DFT results

At the HSE06 level, ZnCd3Te4 (space group Amm2) shows a volume of the conventional unit cell of 539.2 Å³, a number of formula units Z of 2 and a volume per atom of 33.70 Å³.
According to r2SCAN+rVV10, Ga2CuGeO5 (space group P3m1) has a volume of the conventional unit cell of 96.19 Å³ and a number of formula units Z of 1.
According to LAK, GaHf (space group P-6m2) has a volume of the conventional unit cell (Z = 1) of 40.27 Å³ and a volume per atom of 20.13 Å³.
At the r2SCAN level, Ag10Te4Br3 (space group Cmcm) shows a volume of the conventional unit cell of 3380 Å³, a number of formula units Z of 8 and a volume per atom of 24.85 Å³.